* rhombohedral AuCsF6 (space group R-3m), -1% isotropic strain within the (0001) plane: r2SCAN meta-GGA lowest zone-center optical phonon frequency (negative if imaginary) -46.38 cm-1
* orthorhombic Ag3BaIn3 (space group Pmmn): r2SCAN meta-GGA C_abs/V of a small sphere in water (400–700 nm) 18 μm²/μm³, C_abs/V of a small sphere in water (700–1350 nm) 4.0 μm²/μm³
* hexagonal Al3CoSc3Si2 (space group P-62m): TM average DOS within approximately ±0.4 eV of the Fermi level 0.343 states/eV per atom
* FeCo6Ge (space group P-6m2): r2SCAN + spin-orbit coupling spin magnetization μ₀M 1.67 T